DFT results

According to r2SCAN, V_Al^{×} (next to 9 Al and 3 Cu) in MoCuAl10 intermetallic in P-1, no. 2 (36-atom simulation cell) has a N(E) within ~0.4 eV of E_F of 0.454 states/eV per atom.
According to r2SCAN, the lanthanum manganese phosphide LaMn2P2 in I4/mmm, no. 139 has a bulk modulus B of 79 GPa.
At the HSE06 level, As_P^{×} (site 3 of 4) in InGa7P7As in Cm, no. 8 (pure-element reservoirs, 32-atom supercell) shows a ΔE_f of 0.1 eV.
According to r2SCAN, AcCoSn2 intermetallic in Cmcm, no. 63 has a bare plasma frequency ω_pl of 1.64 eV, a Fermi-surface rms average of v_F of 2.88 ×10⁵ m/s, an electrical resistivity times electron MFP of 62.2 ×10⁻¹⁶ Ω m², a minimum plasma energy ħω_p of 1.08 eV, a highest plasma frequency ω_p in any direction of 2.14 eV and a product of resistivity and electron mean free path along the most favourable axis of 39.6 ×10⁻¹⁶ Ω m².